First-principles data

wolframite InNbO4, Mg-on-In substitution (Mg_{In}) | DD-RSH-CAM | donor level (1+/0) above Ev 1.61 eV | donor level (1+/0) below Ec 4.34 eV | acceptor level (0/1-) above Ev 1.91 eV | acceptor level (0/1-) below Ec 4.04 eV
CoO6ScSm2 (#14), Sc monovacancy (V_{Sc}) | HSE (remark: further charges may be stable; 4f levels left out) | transition level (0/2-) above Ev 0.62 eV | transition level (0/2-) below Ec 3.68 eV | triple acceptor level (2-/3-) above Ev 1.35 eV | triple acceptor level (2-/3-) below Ec 2.95 eV